orthorhombic Mn5ON4 (Immm, #71) by r²SCAN => C44 124 GPa, C55 85.2 GPa, C66 126 GPa
Pt6Cu5Al (Cmmm) by r²SCAN => C44 104 GPa, C55 101 GPa, C66 100 GPa